First-principles data

[r2SCAN0] orthorhombic yttrium fluoride in Pnma, no. 62: E_form = -4.61 eV atom⁻¹; vs expt.: formation enthalpy = -1718.8 kJ/mol (298 K)
[r2SCAN+rVV10] Li5Yb2BiSb2 in I4mm: E_form = -0.85 eV atom⁻¹
[r2SCAN+rVV10] ordered Na₀.₂₅Li₀.₇₅I in Pca2₁, no. 29: E_form = -1.36 eV atom⁻¹
[r2SCAN+D4] Ge₂SbTe₂ in Cm, no. 8: E_form = -0.02 eV atom⁻¹
[r2SCAN+rVV10] K₂Ti₅O₈N₂ in C2/m, no. 12: E_form = -2.75 eV atom⁻¹
[DFT-r2SCAN] ThIr₂BeSi in P4/nmm, no. 129: E_form = -0.95 eV atom⁻¹
[DFT-HSE06] K₂HgO₂ in I4/mmm, no. 139: E_form = -1.05 eV atom⁻¹
[optB86b-vdW] AsPTe2I2 in P3m1: E_form = -0.04 eV atom⁻¹
[r2SCAN+rVV10] lanthanum sesquicarbide in C2/m, no. 12: E_form = -0.15 eV atom⁻¹
[DFT-PBE] AgCuSi in P6₃/mmc, no. 194 (remark: doubtful: it includes the strain energy of another functional's geometry): E_form = 0.21 eV atom⁻¹
[DFT-PBE] CsEuF₃ in Pm-3m, no. 221: E_form = -3.31 eV atom⁻¹
[DFT-r2SCAN] Na2HgSiS4 in I-4: E_form = -0.93 eV atom⁻¹